Simulation summary

- Zr2PTe2 [P-3m1]: r2SCAN meta-GGA volume of the unit cell 132.1 Å³, number of atoms in the cell 5
- orthorhombic tridymite (SiO2) [#20]: PBE+D3(BJ) volume of the unit cell (Z = 8) 322.8 Å³, volume per atom 13.45 Å³
- CrSbTe [#14]: r2SCAN+rVV10 volume of the unit cell (12 atoms) 291.2 Å³
- LaCuAuGa2 [#119]: r2SCAN meta-GGA volume of the unit cell (10 atoms) 197.3 Å³
- GaBAsSb [#160]: PET-OMAD-S (machine-learned potential) volume of the unit cell (hexagonal axes) 242.3 Å³, number of formula units Z 3
- ordered Ga0.5Al0.5N [#115]: PET-OMAD-S+D3(BJ) (machine-learned potential) volume of the unit cell 85.95 Å³, number of atoms in the cell 8
- CaBeZnTe3 [#156]: DFT (PBEsol) volume of the unit cell (Z = 1) 178.2 Å³
- Ag3Al [#166]: r2SCAN meta-GGA volume of the unit cell (hexagonal axes) 403.7 Å³, number of formula units Z 6
- MgCdZnSe3 [#8]: DFT (PBEsol) volume of the unit cell 305.1 Å³, number of formula units Z 2
- Mg3Pt [P63/mmc]: r2SCAN meta-GGA volume of the unit cell (Z = 2) 151.4 Å³
- RuO4 [#15]: r2SCAN+rVV10 volume of the unit cell 287.4 Å³, number of formula units Z 4, volume per atom 14.37 Å³
- Li4NBr [#215]: DFT (PBEsol) volume of the unit cell 121.3 Å³, number of atoms in the cell 6
- KH2C10O8S4 [#2]: r2SCAN meta-GGA volume of the unit cell (Z = 1) 345.0 Å³
- Li2GaScO4 [P2/m]: DFT (PBEsol) volume of the unit cell (8 atoms) 75.41 Å³
- ordered Sn0.5Si0.5O2 [#65]: r2SCAN meta-GGA volume of the unit cell 118.2 Å³, number of atoms in the cell 12
- NaIF2 [P63/mmc]: TM volume of the unit cell (8 atoms) 162.8 Å³, volume per atom 20.35 Å³